Computed values

HISS+SOC run on tetragonal ordered BaAl₂Si₁.₅Sn₀.₅ in P4̄m2 finished: cell volume V = 229.6 Å³, number of atoms in the cell = 10, volume per atom = 22.96 Å³
r2SCAN meta-GGA run on orthorhombic Cu₅ScS₄ in Immm finished: cell volume V = 315.0 Å³, number of formula units Z = 2, volume per atom = 15.75 Å³